Simulation summary

Compound, Symmetry, Case, lab value, Method, Remark, Result
ZnSe, -, -, hole mass = 0.6 m_e (zincblende), TPSS, -, hole effective mass (harmonic mean over directions) 0.246 m0
antiperovskite Ca3NSb, -, +1.6% uniaxial strain parallel to [001], -, TASK, -, hole effective mass (harmonic mean over directions) 0.276 m0
anti-CdCl2-type Cs2O, -, at 4.5 GPa, -, mBJ, -, hole effective mass (harmonic mean over directions) 1.380 m0
WO3, "Cmcm, No. 63", -, -, DFT-PBE, doubtful, hole effective mass (harmonic mean over directions) 1.649 m0
Rb2SiF6, Fm-3m, -, -, DFT (r2SCAN), doubtful, hole effective mass (harmonic mean over directions) 8.905 m0
β-Li3Sb, -, "+3.6% shear, axes [001] and [110]", -, DFT-PBEsol, -, hole effective mass (harmonic mean over directions) 0.280 m0; elastic strain energy 3.507 meV atom⁻¹; shear stress component 1.816 GPa
V2MnCoBi2, R3m, -, -, PBE+U, -, hole effective mass (harmonic mean over directions) 1.023 m0
spinel MgIn2O4, Fd-3m, -, -, DFT (LDA), -, hole effective mass (harmonic mean over directions) 1.520 m0; VRH shear modulus G 62.51 GPa; Hill-averaged Young's modulus 164.9 GPa; C11 215.6 GPa; C12 120.4 GPa; C44 74.98 GPa
cubic perovskite LaAlO3, -, "ε_biax = +1% in the (001) plane, all other strains zero", -, DFT-PBEsol, doubtful, hole effective mass (harmonic mean over directions) 0.898 m0
LiF, -, -0.5% (111) biaxial strain, -, DFT-PBE, doubtful, hole effective mass (harmonic mean over directions) 2.453 m0
cubic BaF2, Fm-3m, -, "shear modulus = 25 GPa (cubic, 293 K, polycrystal average from single-crystal data), Young's modulus = 65.6 GPa, C11 = 90.1 GPa (fluorite, single crystal), C12 = 41.57 GPa (single crystal, 298 K)", DFT-PBEsol, -, hole effective mass (harmonic mean over directions) 3.431 m0; VRH shear modulus G 25.93 GPa; Hill-averaged Young's modulus 68.34 GPa; C11 96.64 GPa; C12 45.51 GPa
HfSiC2, "P3m1, No. 156", -, -, DFT-PBE, -, hole effective mass (harmonic mean over directions) 0.926 m0
HfOS, "P2_13, No. 198", -, -, DFT (LDA), -, hole effective mass (harmonic mean over directions) 0.580 m0
cadmoselite (CdSe), -, at 1 GPa, CdSe (P63mc) at ambient pressure: hole mass = 0.6 m_e (density-of-states), DFT (LDA), -, hole effective mass (harmonic mean over directions) 0.137 m0
SnSSe, "Cm, No. 8", "sheet, thickness of 2 layers", -, PBE+rVV10L, -, hole effective mass (harmonic mean over directions) 0.363 m0
zinc-blende ZnS, F-43m, +3% biaxial strain in the (001) plane, "unstrained ZnS (zincblende, F-43m): hole mass = 0.59 m_e (300 K)", TPSS, -, hole effective mass (harmonic mean over directions) 0.392 m0; elastic strain energy 4.368 meV atom⁻¹; average of the two in-plane principal stresses (tension taken as positive) 1.859 GPa